First-principles data

crystal  space group  theory  remark  result
PdCeAs  P6_3/mmc, hexagonal  HSE06  -  cell volume (Z = 2) 130.4 Å³
GaInFeO4  R3m, rhombohedral  GGA-PBE  not the ground state  cell volume (hexagonal axes, Z = 3) 257.3 Å³
RuK4Ge  P4/nmm, tetragonal  r²SCAN  -  cell volume 623.2 Å³; number of atoms in the cell 12
ZrPd4AuZn2  R-3m  GGA-PBE  -  cell volume (hexagonal axes, 24 atoms) 388.9 Å³; volume per atom 16.20 Å³
zinc-blende InAs  -  GFN1-xTB (tight binding)  -  cell volume 225.3 Å³; number of formula units Z 4
Ti4NO  P2/m, monoclinic  r²SCAN  -  cell volume 73.26 Å³; number of formula units Z 1; volume per atom 12.21 Å³
NaHSe  P2_1/m, monoclinic  BEEF-vdW  -  cell volume 121.0 Å³; number of atoms in the cell 6
SnPbS2  R-3m, rhombohedral  GGA-PBE  -  cell volume (hexagonal axes) 311.1 Å³; number of atoms in the cell 12; volume per atom 25.92 Å³
Ni4YGe  Cmmm, orthorhombic  HISS  -  cell volume (12 atoms) 163.4 Å³
NiO  R-3m, rhombohedral  SevenNet-l3i5 (machine-learned potential)  -  cell volume (hexagonal axes, Z = 3) 56.50 Å³
Pb7SiC4  P3m1  r²SCAN  -  cell volume 294.5 Å³; number of atoms in the cell 12; volume per atom 24.54 Å³
Cd5Th3  Cmcm, orthorhombic  r²SCAN  -  cell volume 864.2 Å³; number of atoms in the cell 32
AuPd2Ba  R-3m, rhombohedral  r²SCAN  -  cell volume (hexagonal axes, Z = 3) 296.4 Å³
TmFe4Ge2  P42/mnm  GGA-PBE  -  cell volume (14 atoms) 195.6 Å³; volume per atom 13.97 Å³
CsSbO2  C2/c  HSE06+D3  -  cell volume (16 atoms) 360.8 Å³
NiRhMg2Sb2  Ibam, orthorhombic  r²SCAN  -  cell volume (24 atoms) 453.7 Å³; volume per atom 18.90 Å³
Cd2MgCaBa2P2As2  Cm, monoclinic  HSE06  -  cell volume 525.6 Å³; number of atoms in the cell 20; volume per atom 26.28 Å³
AlCu2Sc6  Immm, orthorhombic  r²SCAN  -  cell volume (36 atoms) 739.8 Å³
BaK  Pm-3m, cubic  r2SCAN+D3(BJ)  -  cell volume 139.9 Å³; number of atoms in the cell 2
AgAsO2  C2  AM05  -  cell volume 266.5 Å³; number of formula units Z 4
SiSF8  P1  r2SCAN+rVV10  -  cell volume (Z = 1) 134.8 Å³
Ni2AgSn6  C2/m  r²SCAN  -  cell volume (Z = 2) 388.9 Å³
Sn2VMoSe8  Pm, monoclinic  rev-vdW-DF2  -  cell volume (12 atoms) 279.4 Å³
KTaO3  Pm-3m  HSE06+D3  -  cell volume 62.10 Å³; number of formula units Z 1
InCuAu3  P3m1, trigonal  GGA-PBEsol  -  cell volume 93.71 Å³; number of atoms in the cell 5
Al2B3N4As  Imm2, orthorhombic  LDA  -  cell volume (20 atoms) 177.9 Å³
Zn3As2  P4_2/nmc, tetragonal  r²SCAN  -  cell volume 811.6 Å³; number of atoms in the cell 40; volume per atom 20.29 Å³
AuCoBa2N2  Pmmm, orthorhombic  GGA-PBEsol  -  cell volume (Z = 1) 117.0 Å³; volume per atom 19.51 Å³
SnNbS4  P-3m1, trigonal  r2SCAN+D3(BJ)  -  cell volume 126.3 Å³; number of formula units Z 1
Rh3ZnB  P63/mmc  r²SCAN  -  cell volume 127.6 Å³; number of formula units Z 2
Sb4Se4BrCl3  P3m1, trigonal  MACE-MPA-0+D3(BJ) (machine-learned potential)  -  cell volume 357.5 Å³; number of formula units Z 1; volume per atom 29.79 Å³
L1₁-ordered PtCu  -  LAK  -  cell volume (hexagonal axes) 85.80 Å³; number of formula units Z 3